Simulation summary

Hf3Si2 [P4/mbm, #127], (201) facet / PBEsol / workfunction 4.26 eV
AsIn6N4P [P3m1, #156], (0001) in-plane biaxial strain of -2% / mBEEF / average volume per atom 18.5 Å3/atom